Simulation summary

OFR2 run on rhombohedral Zr3SeS2 (space group R32) finished: cell volume (hexagonal axes, 18 atoms) = 329.6 Å³, volume per atom = 18.31 Å³
r²SCAN run on ZnCdSSe (space group Cm) finished: conventional cell volume (16 atoms) = 383.9 Å³, volume per atom = 23.99 Å³
r²SCAN run on monoclinic U3O6F (space group C2/m) finished: unit cell volume (Z = 2) = 244.6 Å³
MACE-MPA-0 (machine-learned potential) run on CoPdSi (space group P4/nmm) finished: volume of the conventional unit cell = 82.45 Å³, number of atoms in the cell = 6
MACE-MPA-0 (machine-learned potential) run on RbO4I (space group I41/a) finished: unit-cell volume = 505.7 Å³, number of formula units Z = 4
r²SCAN run on Ni6SnSi (space group P4/mmm) finished: volume of the unit cell = 91.84 Å³, number of formula units Z = 1, volume per atom = 11.48 Å³
SevenNet-0 (machine-learned potential) run on hexagonal TaCuSi (space group P63/mmc) finished: unit cell volume = 83.98 Å³, number of atoms in the cell = 6
r²SCAN run on orthorhombic Y2SeS2 (space group Immm) finished: unit cell volume = 276.8 Å³, number of formula units Z = 2
r²SCAN run on CdGa2SiP4 (space group P-42m) finished: unit cell volume (8 atoms) = 166.3 Å³
PBE run on orthorhombic TiTcP (space group Pnma) finished: volume of the unit cell = 170.3 Å³, number of atoms in the cell = 12
EAM (force field) run on hexagonal TaNiCu (space group P-6m2) finished: volume of the unit cell (3 atoms) = 40.01 Å³
PBE run on orthorhombic distrontium cuprate (space group Immm) finished: unit-cell volume = 178.4 Å³, number of formula units Z = 2
r²SCAN run on tetragonal Tl2BaTe4 (space group P4/nbm) finished: cell volume V (Z = 2) = 549.9 Å³
MACE-MPA-0 (machine-learned potential) run on hexagonal gadolinium oxysulfide finished: unit cell volume (5 atoms) = 86.61 Å³
r²SCAN run on cubic LiZrCoGe (space group F-43m) finished: cell volume = 217.1 Å³, number of formula units Z = 4
PET-OMat-S (machine-learned potential) run on Mo2SiGe3 (space group Pm) finished: unit cell volume = 187.7 Å³, number of formula units Z = 2, volume per atom = 15.64 Å³